r²SCAN predicts that tetragonal LaMnO4Tl (No. 129) (remark: the magnetic order is undecided) has a largest atomic moment of 2.32 μB, a magnetisation of 0.33 T, a size of the spin polarisation at Fermi level of 100 % and a lead of parallel spins over the best other order of 0.0 meV per magnetic atom.

r²SCAN gives tetragonal CuMn2NaP2 (No. 107) a largest atomic moment of 3.72 μB, a magnetisation of 0.00 T and a lead of parallel spins over the best other order of -513 meV per magnetic atom.

r²SCAN predicts that Ba2La3Cu4O10 (I4mm) has a largest atomic moment of 0.45 μB, a magnetisation of 0.00 T, a size of the spin polarisation at Fermi level of 0.0 % and a lead of parallel spins over the best other order of -36 meV per magnetic atom.

r2SCAN+rVV10 gives Cu2ReCl6 (R-3) a largest atomic moment of 1.70 μB, a magnetisation of 0.00 T and a lead of parallel spins over the best other order of -25 meV per magnetic atom.

r²SCAN gives cubic CoRh2Zn (No. 225) a largest atomic moment of 2.44 μB, a magnetisation of 0.85 T, a size of the spin polarisation at Fermi level of 81 % and a lead of parallel spins over the best other order of 66 meV per magnetic atom.

r2SCAN+U predicts that orthorhombic Br2O3Rb4V (No. 63) (remark: the magnetic order is undecided) has a largest atomic moment of 0.73 μB, a magnetisation of 0.04 T and a lead of parallel spins over the best other order of 0.0 meV per magnetic atom.

r²SCAN gives cubic Ba2NiO6Te (No. 225) a largest atomic moment of 1.66 μB, a magnetisation of 0.00 T and a lead of parallel spins over the best other order of -41 meV per magnetic atom.

r2SCAN+U gives tetragonal CoO2 (No. 115) a largest atomic moment of 2.78 μB, a magnetisation of 0.00 T and a lead of parallel spins over the best other order of -397 meV per magnetic atom.

r2SCAN+rVV10 predicts that tetragonal LaMnNS (No. 129) has a largest atomic moment of 3.80 μB, a magnetisation of 0.00 T, a size of the spin polarisation at Fermi level of 0.0 % and a lead of parallel spins over the best other order of -172 meV per magnetic atom.

r2SCAN+U gives orthorhombic CaCrF4 (No. 70) a largest atomic moment of 3.12 μB, a magnetisation of 0.60 T and a lead of parallel spins over the best other order of 1 meV per magnetic atom.

r²SCAN gives tetragonal Ag2Ba2MnO2Se2 (No. 139) a largest atomic moment of 4.05 μB, a magnetisation of 0.00 T and a lead of parallel spins over the best other order of -17 meV per magnetic atom.

r2SCAN+U gives CdNi2O3 (P-3m1) a largest atomic moment of 1.68 μB, a magnetisation of 0.00 T and a lead of parallel spins over the best other order of -83 meV per magnetic atom.